Computed values

Ba1 La1 Mn1 Te4 (P21/m) was studied in HSE06, where its computed smallest direct gap equals 0.76 eV. Al2 Ge1 Se1 (I-42d) was studied in r2SCAN, where its computed energy band gap equals 1.5 eV.